Simulation summary

Li2Cu4GeSi (P4/mmm) was studied in r²SCAN, where its difference in %R between polarizations (λ = 633 nm) equals 2 points and its CIELAB a* − b* equals 59.